Crystal & Space group & Case & expt. & Functional & Remark & Result \\
\hline
SrY$_2$S$_4$ & Fd$\bar{3}$m & - & - & r2SCAN+rVV10 shifted to the HSE06 gap & - & absorption threshold for vertical transitions at α = 10 μm⁻¹ 4.05 eV; direct optical absorption coefficient α at λ = 589 nm 0.00 per μm; ideal PCE at 0.5 μm absorber thickness (direct transitions only) 0.4 % \\
YRuSi & Pnma & - & - & r²SCAN & - & √⟨u_a²⟩ of Y at 298 K 0.076 Å; rms displacement of Y along the b axis at 298 K 0.074 Å; u$_{rms}$ of Y along c at 298 K 0.074 Å; √⟨u_a²⟩ of Ru at 298 K 0.067 Å; rms displacement of Ru along the b axis at 298 K 0.067 Å; u$_{rms}$ of Ru along c at 298 K 0.074 Å \\
NaLiPu$_2$Se$_4$ & Cmcm & - & - & r2SCAN+rVV10 & - & Pu 6d electron count per atom (filled states) 2.1; Pu 5f electron count per atom (filled states) 5.3; barycentre of the filled part of the Pu 5f band referenced to the valence band edge E$_v$ -0.59 eV; Se 4p electron count per atom (filled states) 4.7; barycentre of the filled part of the Se 4p band referenced to the valence band edge E$_v$ -2.35 eV \\
FePd$_8$ & I4/mmm & - & - & r²SCAN & - & L* 87; a* coordinate in CIELAB color space 0.00; yellowness (b*) 3; chroma (C*$_{ab}$) 3 \\
Ag(001) on BaF2(111) (fluorite structure) & - & - & - & r2SCAN+rVV10 & - & interfacial spacing d 2.56 Å \\
Sr$_6$CeO$_8$ & Fm$\bar{3}$m & - & - & HSE06 & - & mean atomic volume 18 Å^3/atom \\
Ni$_4$RuGa$_5$ & P4/mmm & - & - & r²SCAN & metallic, and in good metals electrons carry most of the heat & B/G 2.75; longitudinal acoustic velocity 5.43 km/s; transverse wave speed c$_T$ 2.69 km/s; Debye sound velocity v$_D$ 3.02 km/s; T$_D$ 389 K; minimum lattice thermal conductivity 1.1 W/mK \\
PdAg$_4$Sn & C2/m & - & - & r²SCAN & - & real part of the dielectric function at 633 nm -11; Im(ε) at 633 nm 9.9 \\
Zr$_6$IrSb$_2$ & P$\bar{6}$2m & under biaxial strain of +2.4% in the (0001) plane & - & PBEsol & - & calculated bandgap 0.0 eV \\
BaVF5 & P212121 & - & - & r2SCAN+U & - & magnitude of e²qQ/h at the V site 10.7 MHz; maximum vanadium nuclear quadrupole resonance (NQR) frequency 2.26 MHz \\
TmMoO$_4$F & C2/m & oxygen vacancy (VO), 8j, frac. coords. 0.21 0.31 0.16 & - & r2SCAN with HSE06 band edges & further charges may be stable & ZPL for capture of a valence-band hole (initial charge state +1) 3.37 eV; reorganisation energy λ for hole capture by a centre of charge +1 1.55 eV; average phonon energy for hole capture in charge state +1 65 meV; lower bound on the electron–phonon coupling strength (Huang–Rhys S) for hole capture at defect charge +1 23.9; crossing-point barrier for nonradiative multiphonon hole capture by the center in charge state +1 0.53 eV; PL peak position for radiative hole capture by the +1 charge state 1.82 eV \\
Ca$_4$NH$_5$ & P$\bar{3}$m1 & - & - & r2SCAN+rVV10 & - & mean atomic volume 15 Å^3/atom \\
rhombohedral antimony(III) selenide & - & - & Sb2Se3 (phase not stated): band gap 1.2 eV (direct, approximate) & GW (G0W0@HSE06) & - & calculated bandgap 0.4 eV \\
Cr3SnO8 & P2 & - & - & PBEsol & - & mean atomic volume 10 Å^3/atom \\
rhombohedral KZn2BS3Cl2 & R32, rhombohedral & - & - & r²SCAN & - & lowest q = 0 optical phonon frequency ν$_{opt}$ (minus sign if imaginary) -29.81 cm^-1; direction-averaged optical dielectric constant 3.655; long-wavelength refractive index n$_∞$ averaged over polarisation directions 1.912; Δn (n$_e$ − n$_o$) -0.248 \\
Ni$_4$Zn$_3$Si & P4/mmm & - & - & r²SCAN & - & bare Drude plasma energy 5.48 eV; unscreened plasma energy (minimum over polarisation directions) 5.16 eV; lowest plasmon energy 16.88 eV; plasmonic FOM (−Re ε/Im ε) at 633 nm 0.56; solar absorptivity of the opaque material 37 %; visible light transmittance of a 10 nm film 38 % \\